Calculated properties

compound & symmetry & system & method & remark & result \\
\hline
TaNbMo3 & I4mm & - & DFT (PBEsol) & - & calculated band-gap energy 0.00 eV \\
Y6C2Se2S & C2/m & - & DFT (r2SCAN) & - & calculated band-gap energy 0.00 eV \\
intermetallic La3AuZn3 & Imm2 & - & DFT (r2SCAN) & - & lanthanum 5d occupation number per atom 2.6; occupied La 5d band center relative to the Fermi level -1.66 eV; lanthanum 4f occupation number per atom 0.2; occupied La 4f band center relative to the Fermi level -1.28 eV; gold 5d occupation number per atom 9.6; occupied Au 5d band center relative to the Fermi level -5.05 eV \\
C2H9GaN2 & Cc & - & r2SCAN with spin–orbit coupling & - & spin splitting of the valence band 0.00 meV; spin splitting ΔCB 2 meV \\
hafnium nickel arsenide (HfNiAs) & P63/mmc & - & hybrid DFT (HSE06) & - & lowest ω_opt(Γ) (< 0 if imaginary) 89.89 1/cm \\
intermetallic Zr5AlSn3 & P63/mcm & - & PBEsol with spin–orbit coupling & - & root-mean-square Fermi velocity 0.29 ×10⁶ m/s; ħω_ln 14 meV; Allen–Dynes root-mean-square phonon frequency ω2 17 meV; electron-phonon coupling constant λ times mean square phonon energy 130 meV²; phonon energy ħω where cumulative λ(ω) reaches λ/2 14 meV; phonon cutoff energy 43 meV \\
Li2O4Rb2Si & P-1 & antisite Li on the Rb sublattice, most favourable growth environment for this defect, position 2i, (x, y, z) = (0.29, 0.73, 0.02) & r2SCAN with HSE06 band edges & - & defect formation energy at the valence band maximum (q = -1) 6.36 eV \\
intermetallic Hf4MnFe3 & P4/mmm & - & r2SCAN+SOC & - & magnetic moment per atom 0.05 Bohr magnetons per atom \\
Cu2HgS2SnTe2 & C2 & - & r2SCAN with spin–orbit coupling & The undoped crystal's own electrons and holes change the coefficient by 10 μV/K or more up to 10¹⁹ per cm³ at 300 K, up to 10²⁰ at 600 K and up to 10²⁰ at 900 K, and the second set's often at heavier doping and lower temperature too. Those values, of which some even have their sign reversed, hang on the gap, and on giving electrons and holes the same relaxation time. r2SCAN usually makes a gap too narrow. HSE06 gives these bands a gap of 0.51 eV & Seebeck coefficient at zero doping and 300 K with 1/τ(E) ∝ DOS(E) -87 μV/K; Seebeck coefficient at zero doping and 600 K with 1/τ(E) ∝ DOS(E) -48 μV/K; Seebeck coefficient at zero doping and 900 K with 1/τ(E) ∝ DOS(E) -45 μV/K \\
intermetallic Au2Sn & I4/mmm & - & PET-OMat-S (machine-learned potential) & - & V/N 20.7 A^3/atom \\
lithium niobium oxide (Li7NbO6) & R3 & Ti replacing Nb & r2SCAN with HSE06 band edges & The perfect crystal gains by a distortion that a defect or a carrier set off in another calculation, so it is probably unstable at 0 K, and these numbers are for the undistorted form & acceptor level (0/−) above Ev 1.74 eV; acceptor level (0/−) below Ec 3.62 eV \\
BiH2NpO6 & P-1 & - & r2SCAN shifted to the HSE06 gap with spin–orbit coupling & - & refractive index for 589 nm light polarised at an angle of 52° to the b-axis 2.17; index of refraction at 589 nm along a principal axis tilted 32° from a 2.49; refractive index at 589 nm at 38° to the c axis 2.71 \\
Mg4SSe2Te & P-4m2 & - & r2SCAN+rVV10 & - & average Mg Bader charge 1.65 e; average Te Bader charge -1.60 e; average Se Bader charge -1.65 e; average S Bader charge -1.69 e \\
beta-potassium tetrafluoroargentate(II) & - & - & r2SCAN+DMFT at 600 K & - & fraction of states at the poorer edge of the gap from a single magnetic species in dynamical mean-field theory 88 % \\
intermetallic Ni2Zn & P-3m1 & - & DFT (r2SCAN) & - & average Ni Bader charge -0.13 e; average Zn Bader charge 0.27 e \\
PoRb2Se4 & C2/m & - & r2SCAN+rVV10 & - & ΔHf -0.77 eV/atom \\
intermetallic TiTaMo2 & Fm-3m & - & DFT (r2SCAN) & - & distance between the nearest tantalum and molybdenum atoms 2.76 Å; distance between the nearest titanium and molybdenum atoms 2.76 Å \\
Si0.6Al0.4O0.4N0.93 in contact with 4H-SiC & - & - & r2SCAN with hybrid band edges & a learned potential made the glass & hole barrier height 0.526 eV \\
tungsten arsenide (WAs4) & C2/c & - & DFT (PBEsol) & - & V/N 19.5 A^3/atom \\
a-Si40N40O20 (at.%) & - & Sn replacing Si, mean value for the sites sampled & hybrid DFT (HSE06) & this method failed its lab check in oxides; a learned potential made the glass & effective correlation energy U_eff at q = -1 -0.17 eV \\
CMo2N2Zr & P3m1 & - & LDA (VWN) & - & mean density of states in a window of roughly ±0.2 eV centred on EF 0.506 states/eV per atom \\
4H-strontium manganite & P63/mmc & (10-10)-oriented surface, terminated by half a plane of Sr2O2 over 2 O, from the bulk band edges & hybrid DFT (HSE06) & - & surface electron affinity (EA) 2.15 eV \\
C13H11ClCuN3 & Cmc21 & self-trapped hole & r2SCAN+rVV10 & - & trapping energy 0.19 eV; height of the level above the top of the valence band 0.53 eV; lattice deformation energy 0.34 eV \\
antifluorite Be2Si & - & - & G0W0 from r2SCAN & - & hot-electron lifetime at 2 eV (G0W0) 8.4 fs; G₀W₀ IMFP for 2 eV electrons 8.5 nm; G₀W₀ IMFP for 5 eV electrons 3.4 nm; hot-hole lifetime at 2 eV (G0W0) 12.0 fs; hole λ_inel (2 eV, G₀W₀) 12.2 nm \\